Compound; Space group; Theory; Result
NiZnGe; I4/mmm; DFT (r2SCAN); "real part ε1 of the complex permittivity for 633 nm light -11; imaginary part of the dielectric function at 633 nm 21"
lawsonite (CaAl₂Si₂O₇(OH)₂·H₂O); Cmcm, no. 63; DFT (r2SCAN); "Bader partial charge averaged over Ca sites 1.67 e; Bader partial charge averaged over Al sites 2.60 e; Bader partial charge averaged over H sites 0.63 e; Bader partial charge averaged over Si sites 3.32 e; Bader partial charge averaged over O sites -1.60 e"